Rb₂Rh₂USe₆ in C2/m, #12; r2SCAN+rVV10 shifted to the HSE06 gap; refractive index n for 589 nm light polarised normal to (001): 2.65; n (λ = 589 nm, E at 19° to b): 3.37; refractive index at 589 nm for light polarized at 19° to a: 3.54
Na₂TlAlO₄ in I4̄, #82; r2SCAN meta-GGA; effective mass of electrons in the (001) plane: 0.47 mₑ; electron mass parallel to the c-axis: 0.42 mₑ
La2O3 in R-3c, holes; r2SCAN+SOC; largest ratio of power factor to scattering time at 300 K: 36 ×10¹⁰ W/(m K² s); largest ratio of power factor to scattering time at 600 K: 48 ×10¹⁰ W/(m K² s); largest ratio of power factor to scattering time at 900 K: 48 ×10¹⁰ W/(m K² s)
W₃Se₄S₂ in P6̄m2, #187; r2SCAN meta-GGA; powder d_eff: 3.85 pm/V; maximum SHG coefficient d for parallel pump and harmonic polarizations: 5.58 pm/V; Miller's delta: 0.004 pm/V
ThCoAsN in P4/nmm, #129; r2SCAN meta-GGA; density: 9.24 g/cm^3; cohesive energy of the solid: 5.81 eV per atom; electronic DOS g(EF): 0.251 per eV per atom
Li₅NiF₈ in Cmmm, #65; HSE06 hybrid DFT; calculated Eg (direct): 3.31 eV
3C-SiC, Ca incorporated on the Si sublattice; HSE06 hybrid DFT (remark: further charges may be stable); E(+/0) - E_VBM: 0.77 eV; E_CBM - E(+/0): 1.46 eV; E(0/-) - E_VBM: 1.28 eV; E_CBM - E(0/-): 0.95 eV; E(-/2-) - E_VBM: 1.78 eV; E_CBM - E(-/2-): 0.45 eV
NiCu in Cm, #8; r2SCAN meta-GGA; elastic constant C46: 8.5 GPa
K2Ac2RhO7 in R-3c; r2SCAN shifted to the HSE06 gap; calculated absorption onset energy minus bandgap: 0.09 eV; photon energy at which the direct absorption coefficient reaches 10 μm⁻¹: 1.43 eV; 589 nm absorption coefficient due to k-conserving transitions: 29 per μm; ideal solar conversion efficiency of a 0.5 micron thick PV cell without phonon-assisted absorption: 30.5 %
Zn15Ga in P-6m2; r2SCAN meta-GGA; interband contribution to ε2 at 0.5 eV: 45; interband contribution to ε2 at 0.75 eV: 15; interband contribution to ε2 at 1 eV: 10; interband contribution to ε2 at 1.25 eV: 22; interband contribution to ε2 at 1.5 eV: 36; interband contribution to ε2 at 2 eV: 56
PdPtSi in P6̄2m, #189; r2SCAN meta-GGA; ε1 at 633 nm: -6.1; ε″(633 nm): 25
FrSrSb in P4/nmm, #129; r2SCAN+rVV10; mh* (ab plane): 2.3 mₑ; hole effective mass along [001]: 0.62 mₑ